{"formula": "GeS", "sg": "P6₃mc, no. 186", "xc": "the RPA on parting layers (on PBEsol's orbitals, with optB86b-vdW's spacing and relaxation)", "RPA exfoliation energy [meV Å⁻²]": 22.3}